Calculated properties

Formula  Symmetry  Theory  Remark  Total magnetization per formula unit [μB]
Sc2 Se2 Te1  Fdd2  r²SCAN+rVV10  -  0.00
As1 Br1 Lu1 O1  P-3m1  r2SCAN meta-GGA  -  0.00
Cl2 H1 Na1  Pnnm  r2SCAN meta-GGA  -  0.00
TaN (tantalum mononitride)  P6_3/mmc  GGA-PBEsol  -  0.00
O5 Sr3 Ta1  P4/mmm  r2SCAN meta-GGA  -  0.00
Sr3(SH)4S  P-3m1  r²SCAN+rVV10  -  0.00
Co1 F8 Mn2 Zn1  P2/m  LDA+U  another spin order may be lower  13.00
AgCr2BiF8  I422  M06-2X  another spin order may be lower  8.00
Ag2 Mo3 Te6  P-31m  r²SCAN+rVV10  -  0.00
SrAu2O4  I41/a  r2SCAN meta-GGA  -  0.00
CsRbNiCl5  Imm2  WC  another spin order may be lower  1.00
As4 Cu1 Fe3 K2  C222  r²SCAN+rVV10  -  0.00
PbFCl-type europium(II) fluoride bromide  P4/nmm  r2SCAN meta-GGA  -  7.00
filled skutterudite PrFe4P12  -  AM05  4f moments left out  0.00
Eu3 N1 Pb1  Pm-3m  r²SCAN+rVV10  -  20.07
Bi2 Cu1 Fe1 O6  R3  r²SCAN+U  -  3.0
Al8 Ba1 Sr1 Te14  P1  r²SCAN+rVV10  -  0.00
Al4 B1 Mo2 Y1  I4/mmm  r2SCAN meta-GGA  -  1.72
Nb2O3 (niobium sesquioxide)  C2/c  r2SCAN meta-GGA  -  0.00
Ge1 H6 Rb2  Fm-3m  r2SCAN meta-GGA  -  0.00
NaAu2Si2  I4/mmm  r2SCAN meta-GGA  -  0.00
Au1 Ba1 P1  P6_3/mmc  r²SCAN+rVV10  -  0.00
half-Heusler DyNiSb  -  r2SCAN meta-GGA  other calculations of this phase find no net moment  4.98
Hf1 N1 Ti1 Zn1  Cmcm  r2SCAN meta-GGA  -  0.00